hcp Ni [P63/mmc] by MEAM (force field) → unit cell volume 21.86 Å³, number of atoms in the cell 2, volume per atom 10.93 Å³
α-CTa2 [P-3m1] by r²SCAN → unit cell volume (Z = 1) 41.53 Å³, volume per atom 13.84 Å³
Mg(PO2F2)2·2H2O [P-1] by HSE06+D3 → unit cell volume (17 atoms) 187.7 Å³
Al6Cu3Rh [P3m1] by GGA-PBEsol → unit cell volume 147.2 Å³, number of atoms in the cell 10, volume per atom 14.72 Å³
ordered Hf0.5Zr1.5Pd [P4mm] by HSE → unit cell volume (6 atoms) 119.2 Å³
Cs2AgNbSe4 [Fddd] by r2SCAN+rVV10 → unit cell volume 2186 Å³, number of formula units Z 8
HfTa3Pt8 [Immm] by GGA-PBEsol → unit cell volume 387.6 Å³, number of formula units Z 2
RhLi3H4 [I4/mmm] by r²SCAN → unit cell volume 121.6 Å³, number of atoms in the cell 16
HfV2Se6 [C2/m] by optPBE-vdW → unit cell volume 415.0 Å³, number of formula units Z 2, volume per atom 23.06 Å³
In3HfSc2 [P4/mmm] by r²SCAN → unit cell volume 131.1 Å³, number of formula units Z 1
Ru2Ni [I4/mmm] by r2SCAN+SOC → unit cell volume (6 atoms) 75.86 Å³, volume per atom 12.64 Å³
AlZn3 [R-3m] by HSE → unit cell volume (hexagonal axes) 185.8 Å³, number of atoms in the cell 12